Simulation summary

Within r2SCAN + spin-orbit coupling, CB electrons in monoclinic K2SnCl6 is found to have a 300 K Seebeck coefficient when doped to 1e+18 carriers per cubic centimeter of -446 μV K⁻¹, a 300 K Seebeck coefficient when doped to 1e+19 carriers per cubic centimeter of -252 μV K⁻¹, a 300 K Seebeck coefficient when doped to 1e+20 carriers per cubic centimeter of -92 μV K⁻¹ and a 300 K Seebeck coefficient when doped to 1e+21 carriers per cubic centimeter of -17 μV K⁻¹.
CB electrons in MgPtF6 (space group No. 148) was studied in r2SCAN + spin-orbit coupling (remark: The electrons are so heavy that they may hop rather than move in bands, which the calculation assumes), where its 300 K Seebeck coefficient when doped to 1e+18 carriers per cubic centimeter equals -780 μV K⁻¹, its 300 K Seebeck coefficient when doped to 1e+19 carriers per cubic centimeter equals -582 μV K⁻¹, its 300 K Seebeck coefficient when doped to 1e+20 carriers per cubic centimeter equals -384 μV K⁻¹ and its 300 K Seebeck coefficient when doped to 1e+21 carriers per cubic centimeter equals -191 μV K⁻¹.
Within HSE06 + spin-orbit coupling, holes in barite-type BaSeO4 (remark: The holes are so heavy that they may hop rather than move in bands, which the calculation assumes) is found to have a 300 K Seebeck coefficient when doped to 1e+18 carriers per cubic centimeter of 737 μV K⁻¹, a 300 K Seebeck coefficient when doped to 1e+19 carriers per cubic centimeter of 539 μV K⁻¹, a 300 K Seebeck coefficient when doped to 1e+20 carriers per cubic centimeter of 342 μV K⁻¹ and a 300 K Seebeck coefficient when doped to 1e+21 carriers per cubic centimeter of 159 μV K⁻¹.
CB electrons in C11H9CuIN3O (space group No. 2) was studied in HSE06 + spin-orbit coupling, where its 300 K Seebeck coefficient when doped to 1e+18 carriers per cubic centimeter equals -641 μV K⁻¹, its 300 K Seebeck coefficient when doped to 1e+19 carriers per cubic centimeter equals -443 μV K⁻¹ and its 300 K Seebeck coefficient when doped to 1e+20 carriers per cubic centimeter equals -248 μV K⁻¹.
Within r2SCAN + spin-orbit coupling, CB electrons in P2S7 (space group No. 14) is found to have a 300 K Seebeck coefficient when doped to 1e+18 carriers per cubic centimeter of -612 μV K⁻¹, a 300 K Seebeck coefficient when doped to 1e+19 carriers per cubic centimeter of -414 μV K⁻¹, a 300 K Seebeck coefficient when doped to 1e+20 carriers per cubic centimeter of -219 μV K⁻¹ and a 300 K Seebeck coefficient when doped to 1e+21 carriers per cubic centimeter of -49 μV K⁻¹.
Within HSE06 + spin-orbit coupling, CB electrons in Ti2GeO6 (space group No. 136) is found to have a 300 K Seebeck coefficient when doped to 1e+18 carriers per cubic centimeter of -558 μV K⁻¹, a 300 K Seebeck coefficient when doped to 1e+19 carriers per cubic centimeter of -361 μV K⁻¹, a 300 K Seebeck coefficient when doped to 1e+20 carriers per cubic centimeter of -176 μV K⁻¹ and a 300 K Seebeck coefficient when doped to 1e+21 carriers per cubic centimeter of -53 μV K⁻¹.
Within r2SCAN + spin-orbit coupling, CB electrons in Ag2HgSiTeSe3 (space group No. 8) (remark: The undoped crystal's own electrons and holes change the coefficient by 10 μV/K or more up to 10¹⁸ per cm³ at 600 K and up to 10¹⁹ at 900 K, and the second set's often at heavier doping and lower temperature too. Those values hang on the gap, and on giving electrons and holes the same relaxation time. r2SCAN usually makes a gap too narrow. HSE06 gives these bands a gap of 0.81 eV) is found to have a 300 K Seebeck coefficient when doped to 1e+18 carriers per cubic centimeter of -220 μV K⁻¹, a 300 K Seebeck coefficient when doped to 1e+19 carriers per cubic centimeter of -79 μV K⁻¹ and a 300 K Seebeck coefficient when doped to 1e+20 carriers per cubic centimeter of -47 μV K⁻¹.
Holes in Rb2KRhF6 (space group Fm-3m) was studied in HSE06 + spin-orbit coupling (remark: The holes are so heavy that they may hop rather than move in bands, which the calculation assumes), where its 300 K Seebeck coefficient when doped to 1e+18 carriers per cubic centimeter equals 820 μV K⁻¹, its 300 K Seebeck coefficient when doped to 1e+19 carriers per cubic centimeter equals 621 μV K⁻¹, its 300 K Seebeck coefficient when doped to 1e+20 carriers per cubic centimeter equals 422 μV K⁻¹ and its 300 K Seebeck coefficient when doped to 1e+21 carriers per cubic centimeter equals 218 μV K⁻¹.
Within r2SCAN + spin-orbit coupling, holes in BaDy2PdO5 (space group P4/mbm) is found to have a 300 K Seebeck coefficient when doped to 1e+18 carriers per cubic centimeter of 755 μV K⁻¹, a 300 K Seebeck coefficient when doped to 1e+19 carriers per cubic centimeter of 557 μV K⁻¹, a 300 K Seebeck coefficient when doped to 1e+20 carriers per cubic centimeter of 362 μV K⁻¹ and a 300 K Seebeck coefficient when doped to 1e+21 carriers per cubic centimeter of 184 μV K⁻¹.
Within HSE06 + spin-orbit coupling, CB electrons in Ba4AgSb3O12 (space group No. 229) is found to have a 300 K Seebeck coefficient when doped to 1e+18 carriers per cubic centimeter of -326 μV K⁻¹, a 300 K Seebeck coefficient when doped to 1e+19 carriers per cubic centimeter of -146 μV K⁻¹ and a 300 K Seebeck coefficient when doped to 1e+20 carriers per cubic centimeter of -39 μV K⁻¹.
Within HSE06 + spin-orbit coupling, holes in Bi3ScO7 (space group No. 20) is found to have a 300 K Seebeck coefficient when doped to 1e+18 carriers per cubic centimeter of -111 μV K⁻¹, a 300 K Seebeck coefficient when doped to 1e+19 carriers per cubic centimeter of 182 μV K⁻¹, a 300 K Seebeck coefficient when doped to 1e+20 carriers per cubic centimeter of 128 μV K⁻¹ and a 300 K Seebeck coefficient when doped to 1e+21 carriers per cubic centimeter of 83 μV K⁻¹.
Within HSE06 + spin-orbit coupling, holes in WS2 (space group P-6m2) is found to have a 300 K Seebeck coefficient when doped to 1e+18 carriers per cubic centimeter of 439 μV K⁻¹, a 300 K Seebeck coefficient when doped to 1e+19 carriers per cubic centimeter of 245 μV K⁻¹, a 300 K Seebeck coefficient when doped to 1e+20 carriers per cubic centimeter of 78 μV K⁻¹ and a 300 K Seebeck coefficient when doped to 1e+21 carriers per cubic centimeter of 38 μV K⁻¹.